DFT results

According to PBEsol+DMFT, Ni4W (No. 87) has a largest long-lived d-shell local moment in the paramagnetic state of 0.085 μ_B, a highest instantaneous on-site magnetic moment of the d electrons of 1.043 μ_B and a quasiparticle mass renormalisation of 1.374.
At the PBEsol+DMFT level, RhFe4Zr5 (No. 123) shows a largest long-lived d-shell local moment in the paramagnetic state of 0.459 μ_B, a highest instantaneous on-site magnetic moment of the d electrons of 1.740 μ_B and a quasiparticle mass renormalisation of 1.502.
At the PBEsol+DMFT level, FeMn3B3C (No. 6) shows a largest long-lived d-shell local moment in the paramagnetic state of 1.541 μ_B, a highest instantaneous on-site magnetic moment of the d electrons of 2.420 μ_B and a quasiparticle mass renormalisation of 2.819.
According to PBEsol+DMFT, Ta on the Mo site (site 2 of 2) in VMo3S6Se2 (No. 187) (1 out of 9) has a largest long-lived d-shell local moment in the paramagnetic state of 0.517 μ_B and a highest instantaneous on-site magnetic moment of the d electrons of 1.838 μ_B.
At the PBEsol+DMFT level, AgPdBr6 (No. 12) shows a largest long-lived d-shell local moment in the paramagnetic state of 0.030 μ_B, a highest instantaneous on-site magnetic moment of the d electrons of 0.991 μ_B and a quasiparticle mass renormalisation of 1.003.
At the PBEsol+DMFT level, Mn2CoSc3 (No. 123) shows a largest long-lived d-shell local moment in the paramagnetic state of 2.451 μ_B and a highest instantaneous on-site magnetic moment of the d electrons of 2.899 μ_B.
At the PBEsol+DMFT level, a CrAgBaTe3(001) slab (No. 11) (t_film = 9.5 Å) shows a largest long-lived d-shell local moment in the paramagnetic state of 3.684 μ_B and a highest instantaneous on-site magnetic moment of the d electrons of 3.857 μ_B.
At the PBEsol+DMFT level, NiCo3Mn4 (No. 139) shows a largest long-lived d-shell local moment in the paramagnetic state of 3.361 μ_B and a highest instantaneous on-site magnetic moment of the d electrons of 3.558 μ_B.
According to PBEsol+DMFT, neutral interstitial Li in RuLu6O12 (No. 148) (38-atom supercell) has a largest long-lived d-shell local moment in the paramagnetic state of 2.313 μ_B and a highest instantaneous on-site magnetic moment of the d electrons of 2.648 μ_B.
According to PBEsol+DMFT, Cu3YSr2O6 (No. 123) has a largest long-lived d-shell local moment in the paramagnetic state of 0.750 μ_B and a highest instantaneous on-site magnetic moment of the d electrons of 0.909 μ_B.
According to PBEsol+DMFT, TiNb3W3Al (R3) (+1.5% uniaxial strain along [11-20]) has a largest long-lived d-shell local moment in the paramagnetic state of 0.094 μ_B, a highest instantaneous on-site magnetic moment of the d electrons of 1.729 μ_B and a quasiparticle mass renormalisation of 1.062.
According to PBEsol+DMFT, RhCdF6 (No. 148) has a largest long-lived d-shell local moment in the paramagnetic state of 0.915 μ_B and a highest instantaneous on-site magnetic moment of the d electrons of 1.345 μ_B.
At the PBEsol+DMFT level, Ni6CrHf (No. 25) shows a largest long-lived d-shell local moment in the paramagnetic state of 1.919 μ_B, a highest instantaneous on-site magnetic moment of the d electrons of 2.760 μ_B and a quasiparticle mass renormalisation of 2.318.
At the PBEsol+DMFT level, CrRu3Ta2N6 (No. 12) shows a largest long-lived d-shell local moment in the paramagnetic state of 1.000 μ_B, a highest instantaneous on-site magnetic moment of the d electrons of 2.065 μ_B and a quasiparticle mass renormalisation of 1.559.
According to PBEsol+DMFT, NiTi3S6 (No. 148) (uniaxially strained by -1.5% along [1-100]) has a largest long-lived d-shell local moment in the paramagnetic state of 0.306 μ_B, a highest instantaneous on-site magnetic moment of the d electrons of 1.504 μ_B and a quasiparticle mass renormalisation of 1.438.
According to PBEsol+DMFT, CuPt3Co3 (No. 8) (+6.75% shear deformation between [001] and [010]) has a largest long-lived d-shell local moment in the paramagnetic state of 1.342 μ_B, a highest instantaneous on-site magnetic moment of the d electrons of 1.791 μ_B and a quasiparticle mass renormalisation of 2.906.